DFT results

formula, space group, case, method, remark, result
MgFeCr4O8, Cm, -, r2SCAN+U and HSE06, signs depend on the cell's orientation, piezo constant e11 0.06 C m⁻²; piezo constant e12 0.07 C m⁻²; piezo constant e13 -0.14 C m⁻²; piezo constant e15 -0.03 C m⁻²; piezo constant e24 -0.16 C m⁻²; piezo constant e26 -0.23 C m⁻²
CdZn3Se4, P-43m, Se_Cd center, DD-RSH-CAM, further charges may be stable, trap level Et − Ev (2+/+) 0.49 eV; trap depth Ec − Et (2+/+) 2.21 eV; trap level Et − Ev (+/0) 0.88 eV; trap depth Ec − Et (+/0) 1.82 eV; trap level Et − Ev (0/2-) 2.22 eV; trap depth Ec − Et (0/2-) 0.48 eV